Computed values

We ran PET-MAD-S 1.6 (machine-learned potential) on Pb2HfTiSe6 (space group P-1) and found that its unit cell volume is 275.4 Å³ and its number of formula units Z is 1.